Calculated properties

r2SCAN run on NaLiTiF6 in P312, trigonal finished: formation enthalpy = -3.5 eV/atom
r2SCAN run on Li3MgPd4Zn4 in Cm, monoclinic finished: formation enthalpy = -0.5 eV/atom
r2SCAN run on Au2Ga2SiO4 in P-3m1, trigonal finished: formation enthalpy = -1.5 eV/atom
optB86b-vdW run on BiSn5Se6 in P21/m finished: formation enthalpy = -0.4 eV/atom